At the r2SCAN with HSE06 band edges level, Mg vacancy in BaAg2MgV2O8 in P-3 (in equilibrium with the phases into which the crystal would decompose) shows an energy of defect formation with the Fermi level at the gap centre of 1.01 eV. At the r2SCAN with HSE06 band edges level, a N atom occupying a S lattice site in NaLaGa4S8 (sodium lanthanum gallium sulfide) in Fddd (site 32h at 0.0 0.34 0.5, in the growth that favours it most) shows an energy of defect formation with the Fermi level at the gap centre of 1.96 eV. At the r2SCAN with HSE06 band edges level, an As atom occupying a P lattice site in CaIr2P2 (calcium iridium phosphide) in P3_221 (in the growth that favours it most) shows an energy of defect formation with the Fermi level at the gap centre of 0.20 eV. According to r2SCAN+rVV10 with HSE06 band edges, a Cd vacancy in ordered CdSe0.5S0.5 in P-4m2 (in the growth that favours it most) has an energy of defect formation with the Fermi level at the gap centre of 1.90 eV. At the r2SCAN+rVV10 with HSE06 band edges level, antisite Se on the Sb sublattice in orthorhombic antimony selenide (site 4c at 0.03 0.25 0.17, in the growth that favours it most) (remark: further charges may be stable) shows an energy of defect formation with the Fermi level at the gap centre of 0.62 eV. At the r2SCAN+rVV10 with HSE06 band edges level, a Br atom occupying a Se lattice site in HfSe3 (hafnium triselenide) in P2_1/m (site 2e at 0.74 0.25 0.45, in the growth that favours it most) (remark: further charges may be stable) shows an energy of defect formation with the Fermi level at the gap centre of 0.89 eV. According to r2SCAN with HSE06 band edges, Mg on Al's site in Ca2Al2O5 in Fmmm (site 8g at 0.32 0 0, in the growth that favours it most) (remark: further charges may be stable) has an energy of defect formation with the Fermi level at the gap centre of -0.37 eV. According to r2SCAN+rVV10 with HSE06 band edges, a Sn vacancy in Ba5SnTe6 (barium tin telluride) in C2/m (in the growth that favours it most) has an energy of defect formation with the Fermi level at the gap centre of 0.79 eV. At the r2SCAN with HSE06 band edges level, P on Y's site in cubic Y2O3 in Ia-3 (site 24d at 0.28 0 0.25, in the growth that favours it most) (remark: further charges may be stable) shows an energy of defect formation with the Fermi level at the gap centre of 1.81 eV. At the r2SCAN with HSE06 band edges level, a N atom occupying a Se lattice site in olivine-type Mg2GeSe4 (site 4c at 0.07 0.25 0.75, in the growth that favours it most) (remark: further charges may be stable) shows an energy of defect formation with the Fermi level at the gap centre of 2.34 eV. At the r2SCAN with HSE06 band edges level, an O vacancy in Ba3Al4O9 (barium aluminum oxide) in P-1 (site 2i at 0.04 0.79 0.37, in the growth that favours it most) (remark: further charges may be stable) shows an energy of defect formation with the Fermi level at the gap centre of -0.76 eV. At the r2SCAN with HSE06 band edges level, a N vacancy in Ga27As26N in P1 (in the growth that favours it most) shows an energy of defect formation with the Fermi level at the gap centre of 1.25 eV. According to r2SCAN with HSE06 band edges, a Ho atom occupying a Ca lattice site in CaZnSi2O6 clinopyroxene (in the growth that favours it most) (remark: further charges may be stable) has an energy of defect formation with the Fermi level at the gap centre of 0.23 eV. According to r2SCAN with HSE06 band edges, a Zr atom occupying a Sb lattice site in Sb2(SO4)3 (antimony sulfate) in P2_1/c (site 4e at 0.12 0.2 0.44, in the growth that favours it most) has an energy of defect formation with the Fermi level at the gap centre of 1.29 eV. At the r2SCAN with HSE06 band edges level, an interstitial H atom in Sr4Bi2O9 (strontium bismuth oxide) in P2_1/c (in equilibrium with the phases into which the crystal would decompose) (remark: further charges may be stable) shows an energy of defect formation with the Fermi level at the gap centre of -0.24 eV. According to r2SCAN with HSE06 band edges, an interstitial Li atom in RbH2PO3 (rubidium dihydrogen phosphite) in P2_1/c (in equilibrium with the phases into which the crystal would decompose) (remark: further charges may be stable) has an energy of defect formation with the Fermi level at the gap centre of 1.14 eV.